Simulation summary

fcc Gd
functional: r2SCAN
optical reflectivity R at 450 nm: 45 %
optical reflectivity R at 550 nm: 47 %
optical reflectivity R at 633 nm: 46 %
optical reflectivity R at 650 nm: 46 %